Simulation summary

K2Sc2PuS6 (space group C2/m); r2SCAN+rVV10; main component V_zz of the EFG tensor at K: -2.08 ×10²¹ V/m²; η_Q(K): 0.01; magnitude of e²qQ/h at the K site: 3.03 MHz; highest nuclear quadrupole resonance frequency of potassium: 1.51 MHz; main component V_zz of the EFG tensor at Sc: 0.48 ×10²¹ V/m²; η_Q(Sc): 0.58
tetragonal ScMgPd14 intermetallic (space group P4/mmm, #123); r²SCAN; main component V_zz of the EFG tensor at Sc: -0.38 ×10²¹ V/m²; η_Q(Sc): 0.00; magnitude of e²qQ/h at the Sc site: 2.04 MHz; highest nuclear quadrupole resonance frequency of scandium: 0.437 MHz; main component V_zz of the EFG tensor at Mg: -0.03 ×10²¹ V/m²
YBi7Ti6O24 (space group P1); r²SCAN; main component V_zz of the EFG tensor at Y: -3.91 ×10²¹ V/m²; η_Q(Y): 0.60
monoclinic hafnium cobalt gold phosphide (Hf4CoAuP2) (space group Pm, #6); r²SCAN; main component V_zz of the EFG tensor at Co: -5.23 ×10²¹ V/m²; magnitude of e²qQ/h at the Co site: 53.1 MHz; highest nuclear quadrupole resonance frequency of cobalt: 11.4 MHz
monoclinic magnesium manganese oxide (MgMn4O8) (space group Pc, #7); r2SCAN+U; main component V_zz of the EFG tensor at Mg: -0.92 ×10²¹ V/m²; η_Q(Mg): 0.11; magnitude of e²qQ/h at the Mg site: 4.44 MHz; highest nuclear quadrupole resonance frequency of magnesium: 1.33 MHz
tetragonal magnesium iridium silicide (MgIr2Si2) (space group I4/mmm, #139); r²SCAN; main component V_zz of the EFG tensor at Mg: -0.72 ×10²¹ V/m²; η_Q(Mg): 0.00; magnitude of e²qQ/h at the Mg site: 3.47 MHz; highest nuclear quadrupole resonance frequency of magnesium: 1.04 MHz; main component V_zz of the EFG tensor at Si: -1.86 ×10²¹ V/m²; η_Q(Si): 0.00
tetragonal La4Al intermetallic (space group I4/m, #87); r²SCAN; main component V_zz of the EFG tensor at La: -12.4 ×10²¹ V/m²; η_Q(La): 0.44; magnitude of e²qQ/h at the La site: 61.6 MHz; highest nuclear quadrupole resonance frequency of lanthanum: 12.9 MHz; main component V_zz of the EFG tensor at Al: -0.16 ×10²¹ V/m²; η_Q(Al): 0.00
orthorhombic ScIr6Ga5 intermetallic (space group Cmmm, #65); r²SCAN; main component V_zz of the EFG tensor at Sc: 0.09 ×10²¹ V/m²; η_Q(Sc): 0.87; magnitude of e²qQ/h at the Sc site: 0.495 MHz; highest nuclear quadrupole resonance frequency of scandium: 0.097 MHz
Y4Mg3Ni (space group P4/mmm); r²SCAN; main component V_zz of the EFG tensor at Ni: -0.57 ×10²¹ V/m²; η_Q(Ni): 0.00; magnitude of e²qQ/h at the Ni site: 2.23 MHz; highest nuclear quadrupole resonance frequency of nickel: 1.11 MHz
rhombohedral Mg4NiPd2 intermetallic (space group R-3m, #166); r²SCAN; main component V_zz of the EFG tensor at Pd: 1.51 ×10²¹ V/m²; η_Q(Pd): 0.00; magnitude of e²qQ/h at the Pd site: 24.1 MHz; highest nuclear quadrupole resonance frequency of palladium: 7.23 MHz
tetragonal CaMg8Al4 intermetallic (space group I4/mmm, #139); r²SCAN; main component V_zz of the EFG tensor at Ca: -0.86 ×10²¹ V/m²; η_Q(Ca): 0.00; magnitude of e²qQ/h at the Ca site: 0.848 MHz; highest nuclear quadrupole resonance frequency of calcium: 0.182 MHz; main component V_zz of the EFG tensor at Al: 0.63 ×10²¹ V/m²; η_Q(Al): 0.79
trigonal europium silver telluride (EuAg2Te2) (space group P-3m1, #164); r2SCAN+rVV10; main component V_zz of the EFG tensor at Ag: -0.32 ×10²¹ V/m²; η_Q(Ag): 0.00; main component V_zz of the EFG tensor at Eu: 1.03 ×10²¹ V/m²; η_Q(Eu): 0.00; magnitude of e²qQ/h at the Eu site: 22.5 MHz; highest nuclear quadrupole resonance frequency of europium: 6.74 MHz
triclinic potassium lithium niobium oxide (KLi4NbO5) (space group P-1, #2); r²SCAN; main component V_zz of the EFG tensor at K: -2.26 ×10²¹ V/m²; η_Q(K): 0.98; magnitude of e²qQ/h at the K site: 3.30 MHz; highest nuclear quadrupole resonance frequency of potassium: 1.90 MHz; main component V_zz of the EFG tensor at Nb: 13.4 ×10²¹ V/m²; η_Q(Nb): 0.29
monoclinic Ba3Ca2Si2N6 (space group C2/c, #15); r²SCAN; main component V_zz of the EFG tensor at Ca: 5.30 ×10²¹ V/m²; η_Q(Ca): 0.45; magnitude of e²qQ/h at the Ca site: 5.23 MHz; highest nuclear quadrupole resonance frequency of calcium: 1.10 MHz; main component V_zz of the EFG tensor at Si: 2.97 ×10²¹ V/m²; η_Q(Si): 0.43
Sc2Cd2C (space group R-3m); r²SCAN; main component V_zz of the EFG tensor at C: 0.91 ×10²¹ V/m²; η_Q(C): 0.00
orthorhombic Ti3NiIr2InAl2 (space group Amm2, #38); r²SCAN; main component V_zz of the EFG tensor at Ni: 0.60 ×10²¹ V/m²; η_Q(Ni): 0.34; magnitude of e²qQ/h at the Ni site: 2.34 MHz; highest nuclear quadrupole resonance frequency of nickel: 1.19 MHz; main component V_zz of the EFG tensor at In: 9.14 ×10²¹ V/m²; η_Q(In): 0.35